rev-vdW-DF2 run on SiTe [Cmc21] finished: unit-cell volume = 226.5 Å³, number of formula units Z = 4, volume per atom = 28.31 Å³
PBE run on K3Mn3Br4Cl8 [P-1] finished: unit-cell volume = 548.6 Å³, number of formula units Z = 1, volume per atom = 30.48 Å³
MACE-MPA-0 (machine-learned potential) run on KYSiSe4 [P21] finished: unit-cell volume = 408.7 Å³, number of atoms in the cell = 14
LAK run on ordered AlP0.6As0.4 [I-4m2] finished: unit-cell volume = 436.5 Å³, number of atoms in the cell = 20
r²SCAN0+SOC run on Cd4BeS4Se [R3m] finished: unit-cell volume (hexagonal axes, 30 atoms) = 707.2 Å³, volume per atom = 23.57 Å³
r2SCAN run on ScNbGe [P-62m] finished: unit-cell volume = 169.7 Å³, number of formula units Z = 3
PBEsol run on Heusler FeCo2In [Fm-3m] finished: unit-cell volume (Z = 4) = 203.6 Å³
PBEsol run on InAgO [Cmme] finished: unit-cell volume = 215.0 Å³, number of atoms in the cell = 12, volume per atom = 17.92 Å³
r²SCANh run on Al7TiV7BO28 [P1] finished: unit-cell volume = 485.3 Å³, number of formula units Z = 1
PET-OMat-S (machine-learned potential) run on NaCuS [P63/mmc] finished: unit-cell volume = 109.5 Å³, number of formula units Z = 2, volume per atom = 18.25 Å³
PBEsol run on VMoO5 [P4/n] finished: unit-cell volume = 192.5 Å³, number of atoms in the cell = 14
r2SCAN run on CsSc4SiO2Te2 [P4/mmm] finished: unit-cell volume (Z = 1) = 233.8 Å³
r²SCAN+rVV10 run on AgHgGaSe3 [C2221] finished: unit-cell volume = 607.7 Å³, number of atoms in the cell = 24
PBE+U run on Ni2TiO5 [C2/c] finished: unit-cell volume = 330.6 Å³, number of formula units Z = 4
r²SCAN+rVV10 run on half-Heusler ThPtSn finished: unit-cell volume = 311.3 Å³, number of formula units Z = 4
LDA run on TiCo2Bi [Fm-3m] (remark: doubtful) finished: unit-cell volume = 223.1 Å³, number of formula units Z = 4, volume per atom = 13.94 Å³